melt-quenched amorphous zirconium aluminum titanium oxide (Al/(Zr+Al+Ti) = 0.37, Ti/(Zr+Al+Ti) = 0.05) by r2SCAN+rVV10 (remark: a learned potential made the glass) → mean Born effective charge of aluminum 2.98 e, mean Born effective charge of oxygen -2.35 e, mean Born effective charge of titanium 4.66 e, mean Born effective charge of zirconium 5.01 e
YRe4B4 (P42/nmc) by r2SCAN → Im ε_inter at ħω = 0.5 eV 111, Im ε_inter at ħω = 0.75 eV 77, Im ε_inter at ħω = 1 eV 46, Im ε_inter at ħω = 1.25 eV 26, Im ε_inter at ħω = 1.5 eV 23, Im ε_inter at ħω = 2 eV 23
baddeleyite-type hafnium oxide, point defect C(O) by HSE06 (remark: the host may rearrange around C_O(+6); C_O(+6) may not be converged; shallow levels aren't counted) → highest stable charge state 6 e
Al2Ga2Ba3 (Immm) by r2SCAN → elastic stiffness C44 18.9 GPa, elastic stiffness C55 5.4 GPa, elastic stiffness C66 19.2 GPa
Mg6CaSr5 (Immm) by r2SCAN → average partial charge on strontium by Bader partitioning 1.13 e, average partial charge on calcium by Bader partitioning 1.20 e, average partial charge on magnesium by Bader partitioning -1.15 e
Zn6W (Fm-3m) by r2SCAN → shear modulus of elasticity 58.2 GPa, tensile modulus 149 GPa, Poisson's ratio (μ) 0.28, mass density 8.67 g/cc, modulus of hydrostatic compression 115 GPa, Ranganathan–Ostoja-Starzewski anisotropy index 0.88
Ga4Rh5La2 (Fmmm) by r2SCAN → absolute value of eQV_zz/h at the gallium nucleus 40.4 MHz, Ga NQR frequency ν_NQR (highest line) 21.3 MHz
RbSb2PO12S2 (P-1), n-type conduction by r2SCAN + spin-orbit coupling → S at carrier concentration 1e+18 cm⁻³ and T = 600 K -676 μV/K, S at carrier concentration 1e+19 cm⁻³ and T = 600 K -478 μV/K, S at carrier concentration 1e+20 cm⁻³ and T = 600 K -281 μV/K, S at carrier concentration 1e+21 cm⁻³ and T = 600 K -104 μV/K